We ran PBEsol on FeAg3 (space group Pm-3m, No. 221) (remark: not the ground state; doubtful) and found that its energy of mixing from Ag and Fe in the Fm-3m structure is 376.6 meV/atom.